First-principles data

At the PET-OMat-S (machine-learned potential) level, trigonal HgCdSSe [P3m1, No. 156] shows a volume of the conventional unit cell (4 atoms) of 113.8 Å³.

According to HSE06, tetragonal Al4Cu4Mo3V [I4mm, No. 107] has a volume of the conventional unit cell (24 atoms) of 335.3 Å³.